DFT results

DFT (r2SCAN) run on Ra2SrSc2O6 [I4/mmm] finished: nearest neighbours (Sc–O) = 1.98 Å, nearest neighbours (Sr–O) = 2.64 Å, nearest neighbours (Ra–O) = 2.83 Å